| Compound | Space group | Method | Result |
|---|---|---|---|
| MoGa26As27 | F-43m | r2SCAN | cell volume V 4925 Å³; number of formula units Z 4 |
| Si7C | P-43m | PBE | unit cell volume 140.7 Å³; number of formula units Z 1 |